DFT results

compound, symmetry, functional, volume of the conventional unit cell (8 atoms) [Å³]
Cs₄Cu₃Ag, Pmm2, r2SCAN, 318.4